Computed values

* MgCu2Zn4 (No. 166): PBEsol volume of the conventional unit cell (hexagonal axes, Z = 3) 287.4 Å³, volume per atom 13.68 Å³
* SnCSi2O8 (C2): MACE-MPA-0 (machine-learned potential) volume of the conventional unit cell (Z = 2) 303.5 Å³, volume per atom 12.65 Å³
* titanium(IV) selenide (No. 137): PBEsol volume of the conventional unit cell (Z = 2) 123.4 Å³
* NbW3Te8 (No. 25): optB88-vdW volume of the conventional unit cell 331.5 Å³, number of formula units Z 1
* SrAg4Al4 (No. 87): r²SCAN volume of the conventional unit cell (18 atoms) 377.6 Å³
* VMoF6 (No. 12): r²SCAN volume of the conventional unit cell (16 atoms) 225.3 Å³
* Mg2AgAu3Cd10 (Cm): HSE06 volume of the conventional unit cell (32 atoms) 659.3 Å³
* NaAlP2S6 (No. 43): r²SCAN volume of the conventional unit cell 1898 Å³, number of atoms in the cell 80
* Al2VO3(OH)3 (No. 31): r²SCAN+U+rVV10 volume of the conventional unit cell (24 atoms) 177.8 Å³
* chalcopyrite-ordered InGaAs2: r²SCAN+SOC volume of the conventional unit cell 407.1 Å³, number of formula units Z 4, volume per atom 25.44 Å³
* SrEuSe2 (No. 141): r²SCAN volume of the conventional unit cell 479.0 Å³, number of atoms in the cell 16
* AlInGa6N8 (No. 1): MACE-MPA-0 (machine-learned potential) volume of the conventional unit cell 192.3 Å³, number of formula units Z 1
* Hf4AsGaN2 (No. 187): r²SCAN volume of the conventional unit cell (8 atoms) 122.8 Å³
* InGa2Al2P5 (No. 44): LDA volume of the conventional unit cell 417.8 Å³, number of formula units Z 2
* Li2TlAlSe4 (No. 82): r²SCAN+rVV10 volume of the conventional unit cell (16 atoms) 396.5 Å³
* GaSbTe3 (No. 160): vdW-DF-C09 volume of the conventional unit cell (hexagonal axes, Z = 3) 436.7 Å³